Calculated properties

Ti₄Co₄Si₇ [I4/mmm, no. 139] | r²SCAN | mean Ti Bader volume 10.2 Å^3 | mean Co Bader volume 12.1 Å^3 | mean Si Bader volume 14.2 Å^3
Ba3CuAg [C2/m] | r²SCAN+rVV10 | mean Ba Bader volume 43.1 Å^3 | mean Cu Bader volume 30.4 Å^3 | mean Ag Bader volume 43.9 Å^3